DFT results

Compound & Symmetry & Functional & Remark & Magnetic moment per formula unit [μB] \\
\hline
Y2Zn2Te & P-6m2 & r²SCAN & - & 0.00 \\
CrB-type PrNi & - & r²SCAN & 4f moments left out & 0.00 \\
U2SnS6 & C2/m, monoclinic & r2SCAN+rVV10 & - & 0.00 \\
Mo4Te3 & C2/m, monoclinic & r2SCAN+rVV10 & - & 0.00 \\
Hf2MnCo3 & P63/mmc & HISS & not the ground state & 6.14 \\
PrMgPd2 & P4/mmm & r²SCAN & 4f moments left out & 0.00 \\
C40 vanadium disilicide & P6_222, hexagonal & r²SCAN & the magnetic order is undecided & 0.19 \\
Ge2Se & Cmcm, orthorhombic & r2SCAN+D4 & - & 0.00 \\
Cs2NpI6 & Fm-3m, cubic & sX-LDA & another spin order may be lower & 3.00 \\
wurtzite-derived magnesium germanium nitride & - & r²SCAN & - & 0.00 \\
AgMnTlO3 & Pnma, orthorhombic & r²SCAN & another spin order may be lower & 3.0 \\
Sc3Ni8Rh & R3m & r²SCAN & - & 2.51 \\
MgMnPF & P4/nmm, tetragonal & r²SCAN & - & 0.00 \\
PdCu5 & F-43m & PBE & - & 0.00 \\
Li2Sc3O5 & C2/m & r²SCAN & - & 0.00 \\
ErTiGe & P4/nmm, tetragonal & r²SCAN & 4f moments left out & 0.50 \\